## Pt6Fe3Sc2Zr (space group C2/m)
SCAN+rVV10 results
remark: another spin order may be lower
magnetic moment: 7.81 μB/formula unit

## Y2CF2 (space group P-3m1)
r2SCAN results
magnetic moment: 0.00 μB/formula unit